Computed values

With r²SCAN, we obtain for B1 Ca2 Pd6 Zn1 (R-3m) a main component V$_{zz}$ of the EFG tensor at B of -0.34 ×10²¹ V/m², an asymmetry parameter η of the B EFG tensor of 0.00, an abs(C$_Q$) for B of 0.333 MHz and a highest ν$_{NQR}$(B) of 0.166 MHz.
Calculations on hexagonal CoNi$_5$ intermetallic (P-6m2) with r²SCAN yield a main component V$_{zz}$ of the EFG tensor at Co of 2.73 ×10²¹ V/m², an asymmetry parameter η of the Co EFG tensor of 0.00, an abs(C$_Q$) for Co of 27.7 MHz and a highest ν$_{NQR}$(Co) of 5.94 MHz.
Calculations on RbFePaO4 (Imma) with r²SCAN+U yield a main component V$_{zz}$ of the EFG tensor at Rb of -6.45 ×10²¹ V/m², an asymmetry parameter η of the Rb EFG tensor of 0.81, an abs(C$_Q$) for Rb of 20.8 MHz, a highest ν$_{NQR}$(Rb) of 11.5 MHz, a main component V$_{zz}$ of the EFG tensor at Fe of 10.5 ×10²¹ V/m² and an asymmetry parameter η of the Fe EFG tensor of 0.02.
With r²SCAN, we obtain for MgHfAu6 (C2/m) a main component V$_{zz}$ of the EFG tensor at Mg of 0.45 ×10²¹ V/m², an asymmetry parameter η of the Mg EFG tensor of 0.01, an abs(C$_Q$) for Mg of 2.16 MHz, a highest ν$_{NQR}$(Mg) of 0.648 MHz, a main component V$_{zz}$ of the EFG tensor at Hf of 5.13 ×10²¹ V/m² and an asymmetry parameter η of the Hf EFG tensor of 0.78.
Calculations on rhombohedral ordered Hf$_{0.5}$Ti$_{0.5}$N (R-3m) with r²SCAN yield a main component V$_{zz}$ of the EFG tensor at Hf of 0.21 ×10²¹ V/m², an asymmetry parameter η of the Hf EFG tensor of 0.00, an abs(C$_Q$) for Hf of 16.9 MHz, a highest ν$_{NQR}$(Hf) of 3.61 MHz, a main component V$_{zz}$ of the EFG tensor at Ti of -0.10 ×10²¹ V/m² and an asymmetry parameter η of the Ti EFG tensor of 0.00.
With r²SCAN+rVV10, we obtain for orthorhombic V$_4$SiTe$_4$ (Pbam) a main component V$_{zz}$ of the EFG tensor at Si of 2.28 ×10²¹ V/m² and an asymmetry parameter η of the Si EFG tensor of 0.11.
Calculations on monoclinic Rb$_2$AgHCl$_6$ (P2$_1$/c) with r²SCAN+rVV10 yield a main component V$_{zz}$ of the EFG tensor at H of 0.43 ×10²¹ V/m², an asymmetry parameter η of the H EFG tensor of 0.03, an abs(C$_Q$) for H of 0.029 MHz and a highest ν$_{NQR}$(H) of 0.022 MHz.
With r²SCAN+rVV10, we obtain for tetragonal francium strontium arsenide (FrSrAs) (P4/nmm) a main component V$_{zz}$ of the EFG tensor at Fr of -6.29 ×10²¹ V/m², an asymmetry parameter η of the Fr EFG tensor of 0.00, a main component V$_{zz}$ of the EFG tensor at Sr of 4.47 ×10²¹ V/m², an asymmetry parameter η of the Sr EFG tensor of 0.00, an abs(C$_Q$) for Sr of 33.0 MHz and a highest ν$_{NQR}$(Sr) of 5.49 MHz.
Calculations on tetragonal BiFe(AsO$_4$)$_2$ (I-4m2) with r²SCAN+U yield a main component V$_{zz}$ of the EFG tensor at Bi of -5.76 ×10²¹ V/m², an asymmetry parameter η of the Bi EFG tensor of 0.00, an abs(C$_Q$) for Bi of 58.8 MHz, a highest ν$_{NQR}$(Bi) of 9.80 MHz, a main component V$_{zz}$ of the EFG tensor at Fe of -3.69 ×10²¹ V/m² and an asymmetry parameter η of the Fe EFG tensor of 0.01.
With r²SCAN, we obtain for La2CoPt (Amm2) a main component V$_{zz}$ of the EFG tensor at Co of 5.19 ×10²¹ V/m², an abs(C$_Q$) for Co of 52.7 MHz and a highest ν$_{NQR}$(Co) of 11.3 MHz.
Calculations on tetragonal RbAg$_2$PS$_4$ (I-42m) with r²SCAN+rVV10 yield a main component V$_{zz}$ of the EFG tensor at P of 0.48 ×10²¹ V/m², an asymmetry parameter η of the P EFG tensor of 0.00, a main component V$_{zz}$ of the EFG tensor at S of 18.2 ×10²¹ V/m², an asymmetry parameter η of the S EFG tensor of 0.56, an abs(C$_Q$) for S of 30.5 MHz and a highest ν$_{NQR}$(S) of 16.0 MHz.
Calculations on trigonal lithium cerium nitride (Li$_2$CeN$_2$) (P-3m1) with r²SCAN yield a main component V$_{zz}$ of the EFG tensor at N of 0.64 ×10²¹ V/m², an asymmetry parameter η of the N EFG tensor of 0.00, an abs(C$_Q$) for N of 0.315 MHz and a highest ν$_{NQR}$(N) of 0.236 MHz.
Calculations on monoclinic CsRbCu$_2$ZrSe$_4$ (P2) with r²SCAN+rVV10 yield a main component V$_{zz}$ of the EFG tensor at Cs of -4.13 ×10²¹ V/m², an asymmetry parameter η of the Cs EFG tensor of 0.01, an abs(C$_Q$) for Cs of 0.343 MHz, a highest ν$_{NQR}$(Cs) of 0.073 MHz, a main component V$_{zz}$ of the EFG tensor at Rb of -2.11 ×10²¹ V/m² and an asymmetry parameter η of the Rb EFG tensor of 0.07.
With r²SCAN+rVV10, we obtain for Ag2 Br6 Th1 (Pnnm) a main component V$_{zz}$ of the EFG tensor at Ag of -1.42 ×10²¹ V/m², an asymmetry parameter η of the Ag EFG tensor of 0.62, a main component V$_{zz}$ of the EFG tensor at Th of 4.86 ×10²¹ V/m², an asymmetry parameter η of the Th EFG tensor of 0.99, an abs(C$_Q$) for Th of 366 MHz and a highest ν$_{NQR}$(Th) of 96.9 MHz.
With r²SCAN, we obtain for tetragonal RhPdGa$_2$ intermetallic (P4/mmm) a main component V$_{zz}$ of the EFG tensor at Rh of 3.10 ×10²¹ V/m², an asymmetry parameter η of the Rh EFG tensor of 0.00, a main component V$_{zz}$ of the EFG tensor at Pd of 3.34 ×10²¹ V/m², an asymmetry parameter η of the Pd EFG tensor of 0.00, an abs(C$_Q$) for Pd of 53.2 MHz and a highest ν$_{NQR}$(Pd) of 16.0 MHz.
Calculations on Sr2Ga7Ge (P-4m2) with r²SCAN yield a main component V$_{zz}$ of the EFG tensor at Sr of 1.30 ×10²¹ V/m², an asymmetry parameter η of the Sr EFG tensor of 0.47, an abs(C$_Q$) for Sr of 9.56 MHz, a highest ν$_{NQR}$(Sr) of 1.56 MHz, a main component V$_{zz}$ of the EFG tensor at Ge of -9.86 ×10²¹ V/m² and an asymmetry parameter η of the Ge EFG tensor of 0.00.